DFT results

With DFT-r2SCAN, we obtain for Ir6Sn5B2 in P-62m a thermal pressure coefficient along the a axis at 300 K of 5.2 MPa/K, a thermal pressure coefficient along the b axis at 300 K of 5.2 MPa/K and a temperature derivative of thermal pressure in the c direction at 300 K of 4.0 MPa/K. With DFT-r2SCAN, we obtain for zircon (ZrSiO4) a thermal pressure coefficient along the a axis at 300 K of 1.7 MPa/K, a thermal pressure coefficient along the b axis at 300 K of 1.7 MPa/K and a temperature derivative of thermal pressure in the c direction at 300 K of 2.6 MPa/K.